formula  space group  theory  result
orthorhombic ThWB2  Pnma, #62  DFT (r2SCAN)  volume of the conventional unit cell 227.8 Å³; number of atoms in the cell 16; volume per atom 14.24 Å³
rhombohedral CuZr2N  R3m, #160  vdW-DF2  cell volume (hexagonal axes, 12 atoms) 199.2 Å³
Au4Pb2AsP2Sb  Cm  DFT (PBEsol)  unit cell volume 474.8 Å³; number of formula units Z 2; volume per atom 23.74 Å³
tetragonal Mg3TiIr4  P4/mmm, #123  DFT (r2SCAN)  unit cell volume 117.0 Å³; number of formula units Z 1
trigonal Ca2FeF6  P-3m1, #164  DFT (r2SCAN)  unit cell volume 112.4 Å³; number of formula units Z 1
orthorhombic TiMoPtAl5  Pmm2, #25  PET-OMat-S (machine-learned potential)  cell volume 123.1 Å³; number of formula units Z 1
orthorhombic TaTiMn  Imma, #74  SevenNet-l3i5 (machine-learned potential)  conventional cell volume 180.0 Å³; number of formula units Z 4
rhombohedral BiSbTe3  R3m, #160  PET-OMat-S+D3(BJ) (machine-learned potential)  unit-cell volume (hexagonal axes, Z = 3) 493.7 Å³
MgNi2-type TiCo2  -  EAM (force field)  cell volume V 314.4 Å³; number of atoms in the cell 24; volume per atom 13.10 Å³
SiN  Pnnm  hybrid DFT (HSE06)  cell volume V 99.42 Å³; number of atoms in the cell 8
triclinic C24H30Co2N4O16  P-1, #2  r²SCAN+rVV10  unit cell volume (76 atoms) 677.9 Å³
monoclinic RbKSb2F8  C2, #5  PET-MAD-S 1.6 (machine-learned potential)  volume of the unit cell (24 atoms) 444.9 Å³
AlB2-type titanium diboride  -  CHGNet 0.3.0 (machine-learned potential)  unit cell volume 25.67 Å³; number of atoms in the cell 3; volume per atom 8.555 Å³
rhombohedral Ga5P2As2Sb  R3m, #160  MACE-MPA-0+D3(BJ) (machine-learned potential)  volume of the conventional unit cell (hexagonal axes, 30 atoms) 684.1 Å³
tetragonal K3SiH7  P4/mbm, #127  PET-MAD-S 1.6 (machine-learned potential)  volume of the unit cell 304.9 Å³; number of formula units Z 2
IrCo4  I4/m  PET-OMat-S (machine-learned potential)  cell volume V (10 atoms) 116.8 Å³
rhombohedral ordered GaAs0.2Sb0.8  R3m, #160  PET-MAD-S 1.6 (machine-learned potential)  unit cell volume (hexagonal axes) 830.7 Å³; number of atoms in the cell 30; volume per atom 27.69 Å³
SrPdCu4  F-43m  DFT (r2SCAN)  unit cell volume 369.1 Å³; number of formula units Z 4
orthorhombic SbSBr (antimony sulfobromide)  Pnma, #62  r²SCAN+rVV10  cell volume V 321.5 Å³; number of atoms in the cell 12
orthorhombic Ir2Ni  Pnma, #62  MACE-MPA-0 (machine-learned potential)  cell volume V 161.8 Å³; number of atoms in the cell 12
tetragonal Ag8Zn15Al8SnO32  I-4, #82  r²SCANh  conventional cell volume (128 atoms) 1565 Å³; volume per atom 12.23 Å³
rhombohedral RbAgNi2F6  R32, #155  DFT (r2SCAN)  conventional cell volume (hexagonal axes, 30 atoms) 382.8 Å³; volume per atom 12.76 Å³
rhombohedral Zn11Fe6Sn6O32  R32, #155  r²SCAN+U  unit cell volume (hexagonal axes, 165 atoms) 1891 Å³
CaPbCl6  R-3  r²SCAN+rVV10  cell volume V (hexagonal axes) 640.8 Å³; number of atoms in the cell 24